DFT results

crystal & symmetry & case & method & remark & result \\
\hline
La2Ni3/diamond(111) contact & - & - & r2SCAN & - & interface energy 2.79 J/m² \\
Mg2PbCl6 & P-31m & -1.5% biaxial strain in the (0001) plane & RS-DDH & - & calculated smallest direct gap 6.234 eV \\
BiSeI & P21/m & +1% biaxial strain in the (100) plane & SevenNet-l3i5+D3(BJ) (machine-learned potential) & - & energy relative to the unstrained cell 0.569 meV/atom; mean in-plane stress, positive in tension 0.263 GPa \\
Al2AsP & I-42d & at 600 K & r2SCAN & - & cubic forces at classical thermal displacements percent of harmonic 22; four phonon percent of heat carrying phonons scattering 12; tunnelling percent of conductivity 1 \\
AgMnSe2(11-20) surface & R3m & film thickness 7.3 Å & r2SCAN & not the ground state & work function 5.33 eV \\
Fr2RbBiH3F3 & Fmm2 & - & LAK & doubtful: it includes the strain energy of another functional's geometry & energy of mixing from Fr2RbBiF6 and Fr2RbBiH6 in the Fm-3m structure 4.681 meV/atom \\
Pa3Ru2RhGa3 & P-62m & - & r2SCAN & - & electrons per atom (filled shells, Pa 6d) 3.1; band centre from the Fermi level (filled shells, Pa 6d) -2.76 eV; electrons per atom (filled shells, Pa 5f) 1.6; band centre from the Fermi level (filled shells, Pa 5f) -1.38 eV; electrons per atom (filled shells, Ru 4d) 7.2; band centre from the Fermi level (filled shells, Ru 4d) -2.61 eV \\
CaLu2 & Fd-3m & - & r2SCAN & - & states at the Fermi level per eV per atom of its element (Ca 3d) 0.58; states at the Fermi level per eV per atom of its element (Lu 5d) 1.36; states at the Fermi level per eV per atom of its element (Lu 4f) 0.002 \\